A 2D slab of Al2SSe (space group P6_3mc, no. 186) (2 monolayers) was studied in LDA, where its energy of cleavage equals 0.15 J/m^2.
EuRu2P2 (space group I4/mmm) was studied in GGA-PBE, where its G equals 58.6 GPa and its E equals 140 GPa.
rhodium monotelluride (RhTe) (space group P6_3/mmc, no. 194) was studied in GGA-PBEsol, where its Debye temperature ΘD from the average sound velocity equals 253.5 K.
Within GGA-PBEsol, gallium nitride (GaN) (under biaxial strain of +1.5% in the (0001) plane, other dimensions fixed) is found to have an energy relative to the unstrained structure of 6.122 meV atom⁻¹.
Within r²SCAN, AlBi2Na3 (space group Ibam, no. 72) is found to have an ε∞ of 10.63.
Cu2Ge2Th (space group I4/mmm, no. 139) was studied in r²SCAN, where its theoretical density equals 9.55 g/cm³, its energy relative to the most stable decomposition products equals -48 meV atom⁻¹, its cohesion energy equals 4.81 eV atom⁻¹ and its electronic density of states at the Fermi level N(EF) equals 0.31 per eV per atom.
Within GGA-PBEsol, antifluorite lithium selenide (space group Fm-3m, no. 225) (+1% axial strain in the [111] direction) is found to have a lowest ω_opt(Γ) (< 0 if imaginary) of 274.8 cm-1, a mean κ_lat (T = 300 K) of 10.15 W m-1 K-1, a 300 K lattice thermal conductivity (LTC) transverse to the c axis of 10.08 W m-1 K-1, a κph ∥ c at 300 K of 10.30 W m-1 K-1 and an isotropic average of the lattice thermal conductivity tensor at 300 K in the absence of isotopic disorder of 11.02 W m-1 K-1.
Ge5La2Pt3 (space group Ibam, no. 72) was studied in r²SCAN, where its volume per atom equals 19.6 Å³ per atom.
CsH3Sc (space group P6_3/mmc, no. 194) was studied in r2SCAN+rVV10, where its theoretical density equals 2.92 g/cm³, its energy relative to the most stable decomposition products equals 230 meV atom⁻¹, its cohesion energy equals 2.75 eV atom⁻¹ and its electronic density of states at the Fermi level N(EF) equals 0.26 per eV per atom.
BBaBeF7 (space group P2_1, no. 4) was studied in DD-r2SCANH with spin-orbit coupling, where its energy by which the lowest direct gap exceeds the band gap with the DD-r2SCANH functional equals 0.12 eV.
Within r²SCAN, CuPbS3Sc (space group Cmcm, no. 63) (remark: without LO-TO splitting) is found to have a maximum zone-center phonon frequency (no LO-TO splitting) of 308 cm-1.
Within GGA-PBE, calcium oxide (CaO) is found to have a harmonic average of the effective mass of holes over crystal directions of 0.865 m_e.